Crystal & Symmetry & Theory & Result \\
\hline
monoclinic La4PbGeI4 & C2/m & r²SCAN+D3(BJ) & unit cell volume 781.8 Å³; number of formula units Z 2 \\
tetragonal CeReIn5 & P4/mmm & LDA & conventional cell volume 158.0 Å³; number of atoms in the cell 7 \\
orthorhombic Nb6MoRh & Cmmm & HSE & unit cell volume (Z = 2) 268.8 Å³ \\
orthorhombic Mn3Sn2 & Pnma & r²SCAN & cell volume 369.2 Å³; number of atoms in the cell 20 \\